Calculated properties

compound, space group, system, theory, frequency below which heat is carried in 100 nm grains (50%) [cm-1], frequency below which heat is carried in 100 nm grains (90%) [cm-1]
Be2PN3, Cmc21, 600 K, r2SCAN, 271, 548
NiSeS, P213, 600 K, r2SCAN, 80, 142
Sr3LaRhO6, R-3c, at 300 K, r2SCAN, 77, 220
Ba6TeS4, Cmcm, 300 K, r2SCAN+rVV10, 49, 78
BaCuV2O7, Pnma, 600 K, r2SCAN, 60, 361
magnesite (MgCO3), R-3c, at 300 K, r2SCAN, 176, 284
MgF2, I41/amd, at 300 K, r2SCAN, 135, 317
Cu2MgSiTeSe3, Cm, 600 K, r2SCAN, 37, 100
Sr2Mn2OSe2F2, I4/mmm, 300 K, r2SCAN, 83, 250
hafnium disulfide (HfS2), Fd-3m, 300 K, r2SCAN, 45, 86
PdTiO4, Cmmm, at 300 K, r2SCAN, 150, 304
Mn3SbTe3, P63/m, 300 K, r2SCAN+rVV10, 38, 72
zircon-type cerium vanadate, -, 600 K, r2SCAN+U, 69, 266
terbium oxychloride (TbOCl), P4/nmm, 300 K, r2SCAN, 103, 436
Zr2Se, Pnnm, 600 K, r2SCAN, 84, 151
BaP3, C2/m, at 300 K, r2SCAN, 57, 107
K2Mg2Si2O7, P-31m, 600 K, r2SCAN, 134, 485
Ni7PtSi8, P-1, 600 K, r2SCAN, 64, 137
AgIrS2, P21/m, 300 K, r2SCAN, 116, 171
TiV2Se4, C2/m, 300 K, r2SCAN, 73, 153
ErS2, P21/c, 600 K, r2SCAN, 60, 167
Ag2NiMnO4, P2/m, 300 K, r2SCAN+U, 129, 287
Bi3InMo2O12, C2/c, 600 K, r2SCAN, 43, 488
Gd3MnAlS7, P63, 600 K, r2SCAN, 38, 96
BaSbO2Cl, Cmcm, 300 K, r2SCAN, 65, 366
ScSbSe3, P21/m, 600 K, r2SCAN+rVV10, 42, 108
ZnNi2IrO6, R3, 600 K, r2SCAN+U, 71, 160
AlCrMoO6, P42nm, 300 K, r2SCAN+U, 137, 297
BaPr2CuO5, P4/mbm, 600 K, r2SCAN, 79, 386
VSe4, C2/c, 300 K, r2SCAN+rVV10, 45, 87
BiScS3, P21/m, 600 K, r2SCAN+rVV10, 53, 195
Ti6O, P-31m, 600 K, r2SCAN, 142, 215